Calculations on Cmcm SrSn(010) on F-43m SiC(110) with r²SCAN+rVV10 (remark: this method failed a lab check: work of separation) yield a work of separation W_sep of 1.58 J/m². Calculations on Ca3RhPd (Fmmm) with r²SCAN yield a volume-normalised absorption cross-section of a small spherical particle in water over 400–700 nm of 25 μm²/μm³ and a volume-normalised absorption cross-section of a small spherical particle in water over 700–1350 nm of 9.3 μm²/μm³. Calculations on Tc3P (I-42m) with r²SCAN yield a heat of formation of -0.38 eV/atom. Calculations on Mo2O2(PO4)(P2O7) (P-1) with r²SCAN+U yield an average Bader volume per Mo atom of 9.3 Å³, an average Bader volume per P atom of 2.8 Å³ and an average Bader volume per O atom of 16.2 Å³. With r²SCAN, we obtain for K2SiO2(NH2)2 (P21/c) an rms atomic displacement of potassium per Cartesian direction at 0 K of 0.062 Å, an rms atomic displacement of silicon per Cartesian direction at 0 K of 0.049 Å, an rms atomic displacement of oxygen per Cartesian direction at 0 K of 0.070 Å, an rms atomic displacement of nitrogen per Cartesian direction at 0 K of 0.070 Å and an rms atomic displacement of hydrogen per Cartesian direction at 0 K of 0.140 Å. Calculations on TiTaSe4 (C2/m) with r²SCAN+rVV10 yield a volume-normalised absorption cross-section of a small spherical particle in water over 400–700 nm of 18 μm²/μm³ and a volume-normalised absorption cross-section of a small spherical particle in water over 700–1350 nm of 7.0 μm²/μm³. Calculations on PbSnSSe (P2/m) (-1% uniaxial strain along [100]) with PET-OMat-S (machine-learned potential) yield an E(ε) − E(0) of 0.369 meV/atom and a tension-positive uniaxial stress of -0.425 GPa. Calculations on SrCaHf2O6 (P4/mmm) with SevenNet-0 (machine-learned potential) yield an elastic stiffness coefficient c44 of 67.68 GPa, a Poisson's ratio (Voigt–Reuss–Hill average) of 0.272, a polycrystalline longitudinal sound velocity of 6.464 km/s, a polycrystalline transverse sound velocity of 3.620 km/s and an elastic Debye temperature θD of 497.5 K.